Simulation summary

r2SCAN meta-GGA gives a (10-12)-oriented surface of CaTa<sub>2</sub>O<sub>6</sub> (calcium tantalum oxide) [P-31m, trigonal] a surface energy of 0.98 J/m².

r2SCAN meta-GGA gives a (10-10)-oriented surface of HfMnGe (hafnium manganese germanide) [P-62m, hexagonal] (top layer Hf, then Ge) a surface energy of 2.29 J/m².

r2SCAN meta-GGA gives a (10-11)-oriented surface of kotulskite (PdTe) a surface energy of 0.41 J/m².

r2SCAN meta-GGA predicts that θ-CuAl<sub>2</sub>(321) [I4/mcm, tetragonal] has a surface energy of 1.27 J/m².

r2SCAN meta-GGA gives a (041)-oriented surface of ThCo<sub>2</sub>Ni<sub>3</sub> intermetallic [Cmmm, orthorhombic] a surface energy of 2.10 J/m².

r2SCAN meta-GGA predicts that Hf<sub>15</sub>NbC<sub>8</sub>N<sub>8</sub>(010) [P1, triclinic] has a surface energy of 2.35 J/m².

r2SCAN meta-GGA gives Ti<sub>3</sub>GeN<sub>2</sub>(10-11) [P6<sub>3</sub>/mmc, hexagonal] a surface energy of 1.74 J/m².

r2SCAN meta-GGA predicts that AgInP<sub>2</sub>O<sub>7</sub>(001) [P2<sub>1</sub>/c, monoclinic] (top layer a half layer of O, then a half layer of O, P, P, O, O, a half layer of O, a half layer of O, O, Ag, 2 In, Ag, O, 2 O, 2 O, O, O, P, P, P, P, O, O, 2 O, 2 O and O) has a surface energy of 1.06 J/m².

r2SCAN meta-GGA gives CuAlSi<sub>2</sub>As<sub>4</sub>(102) [I-4, tetragonal] (remark: may be polar) a surface energy of 0.83 J/m².

r2SCAN meta-GGA gives the (01-15) surface of Mn3Co2As5 [R-3m] a surface energy of 0.99 J/m².

DFT (PBEsol) predicts that InAl<sub>3</sub>AsSb<sub>3</sub>(010) [Cm, monoclinic] (thickness t = 4.3 Å) has a surface energy of 0.48 J/m².

r2SCAN meta-GGA predicts that a (101)-oriented surface of Ba<sub>4</sub>Ta<sub>4</sub>O<sub>11</sub> (barium tantalum oxide) [P4/mmm, tetragonal] (remark: perhaps lowered by a distortion) has a surface energy of 1.33 J/m².

r2SCAN meta-GGA predicts that the (010) surface of ZnPdP2O7 [Imma] (remark: may be polar) has a surface energy of 1.84 J/m².

r2SCAN meta-GGA predicts that a (021)-oriented surface of Fe<sub>5</sub>Co intermetallic [Cmmm, orthorhombic] has a surface energy of 2.76 J/m².

r2SCAN meta-GGA predicts that TiMo<sub>2</sub>SiC<sub>4</sub>(11-20) [P3m1, trigonal] (thickness t = 5.0 Å) has a surface energy of 1.88 J/m².

r2SCAN meta-GGA gives the (210) surface of SrIn2As2 [P2/m] a surface energy of 0.47 J/m².

r2SCAN meta-GGA predicts that MgBeBN(10-10) [P6<sub>3</sub>/mmc, hexagonal] has a surface energy of 1.82 J/m².

r2SCAN meta-GGA gives the (021) surface of BaAs2 [Pc] (remark: may be polar) a surface energy of 0.49 J/m².

r2SCAN+SOC predicts that the (010) surface of Y3C [Immm] (7.4 Å film) (remark: doubtful: it includes the strain energy of another functional's geometry) has a surface energy of 0.85 J/m².

r2SCAN+rVV10 gives a (211)-oriented surface of Cu<sub>3</sub>PaTe<sub>4</sub> (copper protactinium telluride) [P-43m, cubic] (remark: perhaps lowered by a distortion) a surface energy of 0.44 J/m².

HSE06 hybrid DFT predicts that a (010)-oriented surface of Hf<sub>2</sub>TiMoSi<sub>2</sub> (hafnium titanium molybdenum silicide) [P2<sub>1</sub>/m, monoclinic] (thickness t = 10.5 Å) (remark: doubtful: it includes the strain energy of another functional's geometry) has a surface energy of 2.61 J/m².

r2SCAN+rVV10 predicts that LiCa<sub>7</sub>Y<sub>2</sub>BiS<sub>4</sub>F<sub>16</sub>(100) [I4mm, tetragonal] has a surface energy of 0.81 J/m².

r2SCAN meta-GGA predicts that the (110) surface of TaNb4Fe4Si4 [I4/m] has a surface energy of 2.59 J/m².

r2SCAN meta-GGA predicts that a (01-12)-oriented surface of Ti<sub>5</sub>Sn<sub>2</sub>C<sub>3</sub> (titanium tin carbide) [R-3m, rhombohedral] has a surface energy of 1.68 J/m².

r2SCAN meta-GGA predicts that a (100)-oriented surface of PbNb<sub>2</sub>O<sub>6</sub> (lead niobium oxide) [Pbcn, orthorhombic] has a surface energy of 0.37 J/m².

r2SCAN meta-GGA gives BaBS<sub>3</sub>(110) [P1, triclinic] a surface energy of 0.32 J/m².

DFT (PBEsol) gives the (11-20) surface of RbAlSbH [R3m] (8.7 Å film) a surface energy of 0.36 J/m².

r2SCAN meta-GGA predicts that the (10-2) surface of AlSI [P21/m] has a surface energy of 0.03 J/m².

r2SCAN meta-GGA predicts that the (10-11) surface of Ni2Si3 [P63/mmc] (no spin) has a surface energy of 1.75 J/m².

r2SCAN meta-GGA predicts that the (107) surface of Ta2Nb3Mo2 [I4mm] has a surface energy of 2.57 J/m².

r2SCAN meta-GGA gives a (101)-oriented surface of CoNiSi<sub>4</sub> (cobalt nickel silicide) [P4/mmm, tetragonal] (top layer 2 Si, then CoNi) a surface energy of 1.48 J/m².

r2SCAN meta-GGA gives a (31-1)-oriented surface of SrGa<sub>4</sub>O<sub>7</sub> (strontium gallium oxide) [C2/c, monoclinic] (top layer O, then GaO) a surface energy of 1.12 J/m².